compound; symmetry; theory; remark; result
KEuPSe4; P21/m; optB86b-vdW; -; total magnetic moment 6.92 μB per formula unit
La2MnRh3Ge4; P-4m2; DFT-r2SCAN; -; magnetic moment 0.00 μB/formula unit
OsIr2; P4/mmm; r2SCAN+rVV10; -; magnetic moment 0.00 μB per formula unit
Zr2CuGa8; P4/mmm; DFT-r2SCAN; -; total spin moment 0.00 μB/formula unit
LaNiO6I; P312; r2SCAN+rVV10; other calculations of this phase find no net moment; total spin moment 2.00 μB/formula unit
Sm2Co3Ga9; Cmcm; DFT-r2SCAN; 4f moments left out; total spin moment per formula unit 0.00 μB
Fe2ScIn3S8; R-3m; DFT-PBE; another spin order may be lower; net magnetic moment 8.00 μB/formula unit
Na5FeF8; Cmmm; r2SCAN+U; -; total spin moment 5.00 μB per formula unit
caesium tetrachlorocuprate; Pnma; RPBE; -; total spin moment 1.00 μB per formula unit
IGZO; R3m; DFT-HSE06; -; magnetic moment 0.00 μB/formula unit
Fe2CoPt; Amm2; DFT-r2SCAN; another spin order may be lower; total spin moment per formula unit 8.17 μB
Ti4CoAg; P4/mmm; DFT-PBEsol; -; magnetic moment per formula unit 0.37 μB
Co2Ag2Ir3; Cm; HSEsol; "doubtful: it relaxed to a cell whose proportions differ from the given one's by over 8%; another spin order may be lower"; total magnetic moment per formula unit 5.79 Bohr magnetons
bismuth oxysulphide; Pnnm; DFT-r2SCAN; -; total magnetic moment 0.00 μB per formula unit
Cu2CdGeTe2Se2; C2; HSE06+D3; -; net magnetic moment 0.00 μB per formula unit
Cs7NaSi8; Pa-3; DFT-r2SCAN; -; total spin moment 0.00 μB/formula unit